Simulation summary

SnZrS₃Te (P1), 1 + 1 superlattice / DFT (PBE) / ΔE_f: -0.66 eV per atom
LiIr2Sn (Fm-3m) / r2SCAN meta-GGA / ΔE_f: -0.31 eV per atom
VTiLi₂O₄ (Imma) / r2SCAN+U / ΔE_f: -2.69 eV per atom
LiSr2ReO6 (I4/m) / DFT (PBE) / ΔE_f: -2.36 eV per atom
Sn₂CaSrO₆ (R3) / HSE06 hybrid DFT / ΔE_f: -2.26 eV per atom
PbLiSbTe₃ (Cm) / r2SCAN meta-GGA / ΔE_f: -0.49 eV per atom
CrSc₂O₆ (C222) / r2SCAN meta-GGA / ΔE_f: -2.81 eV per atom
RhLu₃O₆ (R3) / r2SCAN+rVV10 / ΔE_f: -3.09 eV per atom
SrSiSb (R3) / DFT (PBEsol) / ΔE_f: -0.37 eV per atom
V₂La₃N₆ (I4/mmm) / r2SCAN meta-GGA / ΔE_f: -1.53 eV per atom
Tl4Ca3F12 (R-3m) / r2SCAN meta-GGA / ΔE_f: -3.00 eV per atom
Li2SiSeS4 (Pnma) / r2SCAN meta-GGA / ΔE_f: -0.80 eV per atom